## NbNiCuZn (space group P4mm)
r2SCAN results
bandwidth of hyperbolic dispersion: 0.00 eV
mean ε2 over 800–2500 nm (interband only, no Drude term): 41

## KLi6RhO6 (space group R-3m, no. 166)
r2SCAN results
ε′(633 nm): 3.8
ε″(633 nm): 5.2

## Ba4MgSi2N6 (space group Fddd, no. 70), carbon-for-nitrogen substitution (C_N), 16f (0.12, 0.51, 0.12), growth conditions giving the lowest defect formation energy
r2SCAN with HSE06 band edges results
charge-state +1 formation energy (E_F at the VB maximum): 1.69 eV
charge-state 0 formation energy (E_F at the VB maximum): 2.04 eV
charge-state -1 formation energy (E_F at the VB maximum): 3.24 eV

## Ni2Pd3Au (space group Pmma, no. 51)
PBEsol+DMFT at 600 K with a fixed double counting results
percentage of magnetic-ion-derived states at the poorer edge of the DMFT gap E_g, reported as 0 if E_g is zero or set by a wide band: 0.00 %

## a-As11Se61Te28
r2SCAN+rVV10 results
remark: a learned potential made the glass; this method failed its lab check; its conductivities tend to be low
thermal conductivity at 300 K from Allen-Feldman theory: 0.138 W/mK
α(300 K): 0.109 mm²/s

## AuZn5Ga2 (space group Cm, no. 8)
r2SCAN results
R(450 nm): 73 %
R(550 nm): 71 %
R(633 nm): 69 %
R(650 nm): 70 %

## MnRhPtIn (space group I-4m2)
r2SCAN results
calculated band gap including spin-orbit coupling: 0.00 eV

## ErCrO4 (space group I4122)
r2SCAN+U results
remark: without LO-TO splitting
highest optical phonon frequency at Γ: 905 cm⁻¹

## Yb2ZnSe4 (space group Fd-3m), (111) surface
r2SCAN results
E_vac − E_F: 4.71 eV

## Fe4(PO4)3 (space group Cc, no. 9)
r2SCAN+U shifted to the HSE06 gap results
static refractive index n(0): 1.83
electronic part of the relative permittivity (ε_el): 3.35
index of refraction n for 589 nm light: 1.83
static electronic birefringence: 0.089
Δn(589 nm): 0.107
photon energy at which the direct absorption coefficient reaches 1 μm⁻¹: 1.31 eV

## Ca2Al(OH)6Br·2H2O (space group P-1, no. 2)
r2SCAN+rVV10 results
EFG V_zz (Ca): 0.58 ×10²¹ V/m²
(V_xx − V_yy)/V_zz at the Ca site: 0.48
Ca quadrupolar coupling constant C_Q (absolute value): 0.577 MHz
max. NQR freq. (Ca): 0.121 MHz
EFG V_zz (Al): 0.14 ×10²¹ V/m²
(V_xx − V_yy)/V_zz at the Al site: 0.75

## In4Se3S (space group P63mc, no. 186), for T = 300 K
r2SCAN+rVV10 results
κ_lat (a axis): 11 W/mK
lattice thermal conductivity κ_l in the b direction: 11 W/mK
lattice thermal conductivity along [001]: 0.85 W/mK

## ZrNbO4 (space group C2/m, no. 12)
r2SCAN+rVV10 results
magnetization M: 0.00 μB per atom

## LaYV2O8 (space group I-4, no. 82), (100) biaxial strain, ε = -1%
r2SCAN results
remark: without LO-TO splitting
highest optical phonon frequency at Γ: 853 cm⁻¹

## SrGaTaO5 (space group C2/c), Si on Ga's site, in the growth that favours it most
r2SCAN with HSE06 band edges results
remark: further charges may be stable
charge-state +1 formation energy (E_F at the VB maximum): -3.40 eV
charge-state 0 formation energy (E_F at the VB maximum): 1.38 eV

## SnMgSeTe (space group P63mc, no. 186)
MS1 results
calculated E_g^dir: 1.466 eV

## Cs2NaNbSe4 (space group I-42m, no. 121)
SCAN results
volume per atom: 35.1 A^3/atom

## LiPb2InBr6 (space group R3, no. 146)
r2SCAN+rVV10 results
ab-plane hole mass: 5.3 m0
hole effective mass along [001]: 2.0 m0

## La3NiSn3 (space group C2/m)
r2SCAN results
ΔH_f: -0.78 eV/atom

## Ca3Ag4Bi4 (space group Immm, no. 71)
r2SCAN+rVV10 results
resistivity × MFP, worst axis: 86.2 ×10⁻¹⁶ Ω m²

## SrNi2Ga2 (space group Fddd, no. 70)
r2SCAN results
lightness in the CIE L*a*b* color space: 76
CIE a*: 5
CIE 1976 b* coordinate: 3
CIELAB chroma: 6

## NbPt2S2Se4 (space group P3m1, no. 156)
rVV10 results
lowest q = 0 optical phonon frequency ν_opt (minus sign if imaginary): 25.41 cm⁻¹

## CaZnGe (space group F-43m, no. 216), fixed CaZnSn cell
HSE12 results
calculated electronic band gap: 0.00 eV

## Ba3SiCl2 (space group Immm, no. 71), neutral silicon-site vacancy (V_Si), 30-atom supercell
r2SCAN results
average outward breathing displacement of the defect's nearest neighbours: 0.088 Å
largest displacement of a host atom: 0.100 Å